compound	space group	method	result
Sr2IrPtIn4	Amm2	DFT (r2SCAN)	interband ε2 at 3 eV 12; interband ε2 at 5 eV 4.8
AlGaO3	P21/m, No. 11	hybrid DFT (HSE06)	E_form -2.49 eV/atom